[PBEsol] Cu2CdSiSTe2Se [Cm]: volume of the unit cell = 377.3 Å³, number of formula units Z = 2
[LDA] As [Pm-3m]: volume of the unit cell = 19.14 Å³, number of atoms in the cell = 1, volume per atom = 19.14 Å³